First-principles data

Formula; Space group; Case; measured; Method; Remark; Result
triclinic ordered Ga0.5Al1.5O3; P-1, #2; substitutional Mg impurity at the Ga site (Mg_Ga); -; DD-RSH-CAM; further charges may be stable; emission linewidth at 300 K for electron capture by the 0 charge state 0.87 eV
monoclinic CCl3Th2; C2/m, #12; -; -; DFT-HSE06; -; calculated bandgap 0.71 eV
monoclinic LaMoO6Sr2; C2/m, #12; -; -; r2SCAN+U; -; "5d orbital population per La atom (occupied states) 1.3; La 5d-band center vs. VBM (occupied states) -3.72 eV; 4f orbital population per La atom (occupied states) 0.3; La 4f-band center vs. VBM (occupied states) -2.68 eV; 4d orbital population per Mo atom (occupied states) 3.5; Mo 4d-band center vs. VBM (occupied states) -4.65 eV"
zinc-blende HgSe; F-43m; -1% biaxial strain in the (110) plane; -; DFT-r2SCAN; -; lowest ω_opt(Γ) (< 0 if imaginary) 117.0 cm^-1
Zr2MoRu5B2; P4/mbm; -; -; DFT-r2SCAN; -; avg. Im ε_inter for λ from 800 to 2500 nm 22
rhombohedral GaO6Sc3; R-3, #148; at 600 kelvin; -; DFT-r2SCAN; -; "phonon thermal conductivity along the a axis 6.5 W/m-K; lattice thermal conductivity along [010] 6.5 W/m-K; lattice thermal conductivity κl in the c direction 5.9 W/m-K"
cubic In2O3; -; substitutional Zn impurity at the In site neighboring interstitial F (Zn_In–F_i); -; DFT-HSE06; "Zn_In–F_i can rearrange into a lower defect; F_i can rearrange into a lower defect"; "binding energy of the complex (isolated defects minus complex) for Fermi energy at mid-gap 0.10 eV; binding energy of the complex (isolated defects minus complex) for Fermi energy at the conduction band edge -0.29 eV"
orthorhombic NaNiP2Rb; Cmcm, #63; -; -; DFT-HSE06; -; "calculated smallest direct gap 1.90 eV; calculated Eg (with SOC) 1.76 eV"
MgO3Si post-perovskite; -; -1% [010] uniaxial strain; unstrained MgO3Si (enstatite): refractive index 1.65 (approximate average index); HSE06+BSE; -; "EB of the lowest-lying direct exciton 0.494 eV; energy of the first bright exciton 6.608 eV; real part of the complex refractive index at 589 nm with excitonic effects 1.808"
rhombohedral O6PuW; R-3, #148; -; -; DFT-r2SCAN; -; E_f -2.33 eV/atom
triclinic ordered Hf0.25Zr0.75O2; P-1, #2; -; -; DFT-r2SCAN; -; "elastic stiffness C24 -0.6 GPa; elastic stiffness C25 -2.4 GPa; elastic stiffness C26 -8.9 GPa; elastic stiffness C34 -1.4 GPa; elastic stiffness C35 -0.1 GPa; elastic stiffness C36 6.6 GPa"
orthorhombic ordered LaFe2Ge1.5Si0.5; Amm2, #38; -; -; DFT-r2SCAN; -; cell volume per atom 18.1 Å^3/atom